When CuFeO(PO4) [C2/c] is calculated with r2SCAN+U, the E(lowest non-altermagnetic order) − E(lowest altermagnetic order) is 18.7 meV per magnetic atom, the average altermagnetic (AM) splitting of opposite-spin bands is 0.071 eV and the max. AM spin splitting is 0.31 eV. We ran DFT (r2SCAN) on BaRu2O6 [F222] and found that its E(lowest non-altermagnetic order) − E(lowest altermagnetic order) is 0.1 meV per magnetic atom, its average altermagnetic (AM) splitting of opposite-spin bands is 0.030 eV and its max. AM spin splitting is 0.20 eV.